Calculated properties

Calculations on LiHgB3O6 in C2/m with HSE06, of the electrons alone, at long wavelengths yield a double refraction of 0.245 and a refractive index n of 1.523.
Calculations on BaCaZr2O6 in P4/mmm with DFT (PBE) yield a cell volume per atom of 14.8 Å3/atom.
Calculations on a 2D form of epsilon-InSe (1 layer) with PET-OMAD-S+D3(BJ) (machine-learned potential) yield a cleavage energy of 0.50 J/m^2.
With r2SCAN+rVV10, we obtain for full-Heusler SnHgBa₂ a magnetic moment of 0.00 μB per atom.
Calculations on Mn2FePt in P4/mmm with DFT (PBE) yield a mass density of 11.45 g cm⁻³, a decomposition energy (negative if stable) of 40 meV/atom, an atomization energy per atom of 4.76 eV/atom and a D(EF) of 0.64 per eV per atom.
Calculations on Mn₂Gd in Fd3̄m, cubic with r2SCAN+rVV10 yield a formation energy of -0.02 eV/atom.
Calculations on AgKO₂ in P4/mmm, tetragonal with DFT (r2SCAN) yield a mass density of 4.66 g cm⁻³, an atomization energy per atom of 2.91 eV/atom and a D(EF) of 0.566 per eV per atom.
With r2SCAN with the coupling to phonons, we obtain for Be₅Rh in F4̄3m, cubic a γ (r2SCAN) of 5.12 mJ/(mol K²).